Computed values

| formula | space group | method | refractive index at 589 nm (across c) | refractive index at 589 nm (along c) |
|---|---|---|---|---|
| Cs2RhU3O12 | R-3m | r²SCAN shifted to the HSE06 gap | 2.34 | 2.20 |